Bi on Si's site next to In on Si's site in diamond cubic Si in Fd-3m was studied in hybrid DFT (HSE06) (remark: shallow levels aren't counted), where its only stable charge equals 0 e.
GeSi9 in I-4 was studied in hybrid DFT (HSE06), where its net moment equals 0.00 μB per atom.
Within r2SCAN shifted to the HSE06 gap, CaZr(PO4)2 in C2/m is found to have a refractive index at long wavelengths of 1.70, an electronic permittivity of 2.88, a refractive index at 589 nm of 1.72, a birefringence at long wavelengths of 0.051, a birefringence at 589 nm of 0.055 and a Abbe number of 53.
Interstitial H (H_i) in Ga4CdSb4Se in R3m (at the allowed chemical potentials that minimize its formation energy) was studied in r2SCAN+rVV10 with HSE06 band edges, where its formation energy with Fermi level at valence band top (charge +1) equals 1.62 eV and its formation energy with Fermi level at valence band top (charge -1) equals 2.25 eV.
Within r2SCAN+U, NiCuO2 in P6_3/mmc is found to have a volume of 10.5 Å³ per atom.
Pu3CdTl4O12 in Im-3m was studied in DFT (r2SCAN), where its energy above hull equals 93 meV/atom, its cohesive energy equals 4.65 eV/atom, its density equals 9.81 g/cm³ and its formation energy with spin-orbit coupling equals -2.021 eV/atom.
Ir2Co in Cmcm was studied in DFT (r2SCAN), where its field gradient Vzz (Co) equals 3.13 ×10²¹ V/m², its field gradient's asymmetry (Co) equals 0.50, its quadrupole coupling size (Co) equals 31.8 MHz and its highest NQR line (Co) equals 6.63 MHz.
Ga2Ag2Te3S in C2 was studied in r2SCAN+rVV10 (remark: without LO-TO splitting), where its top optical phonon equals 321 cm⁻¹.